At the DFT-HSE06 level, BaSr2Ti2O7 (I4/mmm) shows a unit cell volume (Z = 2) of 316.6 Å³ and a volume per atom of 13.19 Å³.